compound; space group; theory; result
AsBaGaO; P6_3mc; DFT (r2SCAN); volume of the unit cell (Z = 2) 184.2 Å³
Au4Nb; R-3m; DFT (r2SCAN); "conventional cell volume (hexagonal axes) 264.2 Å³; number of formula units Z 3"
Cd2SeTe; P-4m2; DFT (PBEsol); "volume of the conventional unit cell 124.6 Å³; number of formula units Z 1"
FeLi2S2; P2/m; DFT (PBE); "unit-cell volume 160.8 Å³; number of formula units Z 2"
BY; Cmcm; SevenNet-l3i5 (machine-learned potential); "cell volume V (Z = 4) 144.3 Å³; volume per atom 18.04 Å³"
SrFeP; P63/mmc; DFT (r2SCAN); "volume of the unit cell 130.3 Å³; number of formula units Z 2; volume per atom 21.71 Å³"
Ag2Cs2S4Ti; P4_2/mcm; revPBE+D3; "conventional cell volume (18 atoms) 486.7 Å³; volume per atom 27.04 Å³"
ferroelectric orthorhombic O2Zr; -; DFT (PBEsol); conventional cell volume (Z = 4) 134.7 Å³
Br6NaV; F-43m; PET-OMat-S (machine-learned potential); cell volume (Z = 4) 1087 Å³
PdPt; I4_1/amd; LAK; cell volume V (Z = 4) 128.9 Å³
Bi4Pd2Sr3; C2/m; r2SCAN+rVV10; volume of the conventional unit cell (18 atoms) 553.0 Å³
LaCu3O6; R-3m; DFT (r2SCAN); unit-cell volume (hexagonal axes, 60 atoms) 846.0 Å³
BP; Fm-3m; DFT (r2SCAN); "volume of the unit cell (Z = 4) 80.64 Å³; volume per atom 10.08 Å³"
BrOSb; C2/m; r2SCAN+D4; "cell volume V 289.1 Å³; number of formula units Z 4"
WC-type ZrSe; P-6m2; hybrid DFT (HSE06); unit-cell volume (2 atoms) 39.47 Å³
GaRhZr; P6_3/mmc; vdW-DF-cx; "unit-cell volume 96.61 Å³; number of formula units Z 2; volume per atom 16.10 Å³"
MgPdGa; Pnma; PET-MAD-S 1.6 (machine-learned potential); unit cell volume (Z = 4) 199.8 Å³
PtCu2; I41/amd; DFT (r2SCAN); "cell volume V (Z = 8) 308.1 Å³; volume per atom 12.84 Å³"
InAlZnO4; R3m; MACE-MPA-0+D3(BJ) (machine-learned potential); "unit-cell volume (hexagonal axes) 239.8 Å³; number of formula units Z 3"
CaIn2O4; P2_1/m; vdW-DF3-opt2; "volume of the unit cell 198.9 Å³; number of formula units Z 2"
C8GeSi7; P3m1; DFT (PBE); "unit cell volume 171.2 Å³; number of formula units Z 1"
GaIr3V2; P4/mmm; DFT (r2SCAN); "cell volume 82.32 Å³; number of atoms in the cell 6"
S3Se2Sn3Te; P3m1; r2SCAN+D3(BJ); "unit-cell volume 229.8 Å³; number of atoms in the cell 9; volume per atom 25.53 Å³"
AlZr; P-6m2; DFT (r2SCAN); "unit cell volume 39.90 Å³; number of atoms in the cell 2; volume per atom 19.95 Å³"